Computed values

At the a search for surface states (r²SCAN) level, CaTi2SnO6 [Amm2, orthorhombic] (remark: may differ on a face or cut of like energy) shows a calculated E_g(surface, semilocal) of 2.06 eV.